Calculations on InAl₂As₂Sb (P3m1) with GGA-PBEsol yield a unit cell volume (Z = 1) of 160.1 Å³ and a volume per atom of 26.68 Å³.